Simulation summary

HgCd2Te3 (space group Cmc21, no. 36), N_Te defect, 8b site (0.17, 0.33, 0.87) by r²SCAN+rVV10 with HSE06 band edges → (0/-1) thermodynamic transition level above the valence band edge 0.04 eV, (0/-1) thermodynamic transition level below the conduction band edge 1.02 eV
Ca2LaNbO6 (space group R3, no. 146), F_O defect, 9b site (0.07, 0.67, 0.28) by hybrid DFT (HSE06) (remark: further charges may be stable) → (+1/0) thermodynamic transition level above the valence band edge 4.51 eV, (+1/0) thermodynamic transition level below the conduction band edge 0.81 eV
K2ZrGe2O7 (space group C2/c, no. 15), Al_Zr defect by hybrid DFT (HSE06) → (+1/0) thermodynamic transition level above the valence band edge 1.13 eV, (+1/0) thermodynamic transition level below the conduction band edge 4.81 eV, (0/-1) thermodynamic transition level above the valence band edge 1.50 eV, (0/-1) thermodynamic transition level below the conduction band edge 4.44 eV
luzonite-type In0.25Ga0.75P, P_Ga defect by r²SCAN with HSE06 band edges → (-1/-2) thermodynamic transition level above the valence band edge 2.04 eV, (-1/-2) thermodynamic transition level below the conduction band edge 0.01 eV
Ca6GaN5 (space group P63/mcm, no. 193), N_i defect by hybrid DFT (HSE06) → (+2/+1) thermodynamic transition level above the valence band edge 0.20 eV, (+2/+1) thermodynamic transition level below the conduction band edge 1.43 eV, (+1/0) thermodynamic transition level above the valence band edge 1.59 eV, (+1/0) thermodynamic transition level below the conduction band edge 0.04 eV
MgCdSe2 (space group P3m1), Tm on Cd's site by hybrid DFT (HSE06) (remark: 4f levels left out) → (+1/0) thermodynamic transition level above the valence band edge 2.33 eV, (+1/0) thermodynamic transition level below the conduction band edge 0.04 eV
amorphous zirconium-oxygen (33.3 at.% Zr and 66.7 at.% O), Cl_O defect, averaged over sites by DFT (r2SCAN) (remark: the same calculation in HSE06 failed its lab check; a learned potential made the glass) → (+1/0) thermodynamic transition level above the valence band edge 3.61 eV, (0/-1) thermodynamic transition level above the valence band edge 3.76 eV, (+1/-1) thermodynamic transition level above the valence band edge 3.69 eV
K3PaSn2S6 (space group C2/m, no. 12), Pa_Sn defect by hybrid DFT (HSE06) → (+3/+2) thermodynamic transition level above the valence band edge 0.46 eV, (+3/+2) thermodynamic transition level below the conduction band edge 1.60 eV, (+2/+1) thermodynamic transition level above the valence band edge 1.23 eV, (+2/+1) thermodynamic transition level below the conduction band edge 0.83 eV, (+1/0) thermodynamic transition level above the valence band edge 1.50 eV, (+1/0) thermodynamic transition level below the conduction band edge 0.56 eV
Y3GaS6 (space group Cmc21, no. 36), gallium-site vanadium by r²SCAN with HSE06 band edges → (+2/+1) thermodynamic transition level above the valence band edge 0.73 eV, (+2/+1) thermodynamic transition level below the conduction band edge 2.36 eV, (+1/0) thermodynamic transition level above the valence band edge 1.09 eV, (+1/0) thermodynamic transition level below the conduction band edge 2.00 eV, (0/-1) thermodynamic transition level above the valence band edge 2.35 eV, (0/-1) thermodynamic transition level below the conduction band edge 0.75 eV
α-quartz silica, (Cu_i + Mg_Si) complex by PBE0 (remark: the host may rearrange around Mg_Si–Cu_i(-3); Mg_Si–Cu_i(-3) may not be converged; Mg_Si–Cu_i can rearrange into a lower defect) → (-1/-3) thermodynamic transition level above the valence band edge 7.94 eV
Ti2Ir2BiAs (space group Pm), Te on As's site, site 1b at 0.62 0.5 0.39 by r²SCAN with HSE06 band edges (remark: further charges may be stable) → (+1/0) thermodynamic transition level above the valence band edge 1.18 eV, (+1/0) thermodynamic transition level below the conduction band edge 0.07 eV
CaSn2F6 (space group P-1, no. 2), Ho_Ca defect by r²SCAN+rVV10 with HSE06 band edges (remark: 4f levels left out) → (+1/0) thermodynamic transition level above the valence band edge 3.17 eV, (+1/0) thermodynamic transition level below the conduction band edge 1.12 eV